Computed values

Calculations on LiAlO2(100) (γ-LiAlO2 type) covered by Rh(111) with r2SCAN+rVV10 (remark: this method failed a lab check: a work of adhesion's change between two substrates) yield a contact angle of 136 degrees.